Compound; Space group; Method; Unit cell volume (16 atoms) [Å³]
rubidium scandium oxide RbScO2; I-42d, #122; N12; 301.0